Calculated properties

| crystal | symmetry | method | result |
|---|---|---|---|
| beta-HfNI | - | r2SCAN+rVV10 and r2SCAN | hole Frohlich coupling 1.05; hole polaron binding 49 meV; hole polaron mass 1.0 m_e; mean longitudinal polar phonon 47 meV |
| UH12C8O6 | P-1 | r2SCAN+rVV10 and r2SCAN | hole Frohlich coupling 3.11; hole polaron binding 142 meV; mean longitudinal polar phonon 45 meV |
| trigonal La$_2$O$_2$Se | P-3m1 | r2SCAN meta-GGA | hole Frohlich coupling 2.52; hole polaron binding 127 meV; hole polaron mass 2.1 m_e; mean longitudinal polar phonon 49 meV |